Calculated properties

Crystal; Space group; System; Theory; Remark; Result
CsMgUBr6; P-31c; -; r2SCAN+U; -; "fully spin-polarised energy range at the top of the valence band 2.47 eV; opposite-spin conduction band edge above the CBM 0.23 eV"
ErNi4B; P6/mmm, hexagonal; -; r2SCAN; metallic, and in good metals electrons carry most of the heat; "electronic thermal conductivity from the Wiedemann–Franz law at 300 K 40 W/(m·K); B/G 2.09; speed of longitudinal sound waves 5.55 km/s; v_t 3.00 km/s; mean sound velocity v_m 3.35 km/s; Debye temperature 436 K; minimum lattice thermal conductivity 1.2 W/(m·K)"
La4PtZn3; P4/mmm, tetragonal; -; r2SCAN; -; "intraband plasma frequency 3.72 eV; root mean square (RMS) electron velocity on the Fermi surface 3.93 ×10⁵ m/s; electrical resistivity times electron MFP 15.7 ×10⁻¹⁶ Ω m²; lowest free-carrier plasma energy 2.74 eV; maximum Drude plasma frequency 4.13 eV; ρλ along the most favorable axis 13.1 ×10⁻¹⁶ Ω m²"
KHg2O2I; P6_222, hexagonal; 300 K; r2SCAN+rVV10; -; "median mean free path of heat carriers 6.1 nm; median group velocity v_g of the heat carriers 1.4 km/s; median phonon scattering time for heat-carrying modes 3.8 ps"
CuPt-ordered In0.5Al0.5P; R3m, rhombohedral; -1% isotropic strain within the (0001) plane; GFN1-xTB (tight binding); -; "strain energy per atom 2.027 meV per atom; average in-plane stress (σ_xx + σ_yy)/2 (tensile > 0) -1.379 GPa"
Sr2Ca3Au2; C2/m, monoclinic; -; r2SCAN; -; formation energy per atom -0.5 eV/atom
HfZn3; R-3m, rhombohedral; -; r2SCAN; -; "intraband plasma frequency 3.89 eV; root mean square (RMS) electron velocity on the Fermi surface 5.06 ×10⁵ m/s; electrical resistivity times electron MFP 18.0 ×10⁻¹⁶ Ω m²; lowest free-carrier plasma energy 3.87 eV; maximum Drude plasma frequency 3.92 eV; ρλ along the most favorable axis 17.0 ×10⁻¹⁶ Ω m²"
Ag2CdSnS4; Pc, monoclinic; conduction-band electrons; HSE06 + SOC; -; "thermopower at 900 K for a doping level of 1e+18 cm⁻³ -420 μV/K; thermopower at 900 K for a doping level of 1e+19 cm⁻³ -230 μV/K; thermopower at 900 K for a doping level of 1e+20 cm⁻³ -85 μV/K"